{"compound": "orthorhombic Ta3Nb2O11F2", "space_group": "Amm2, No. 38", "method": "r²SCAN+D4", "energy per unit area required to peel a layer from the bulk [meV Å⁻²]": 20.6, "E_exf (no vdW term) [meV Å⁻²]": 10.6}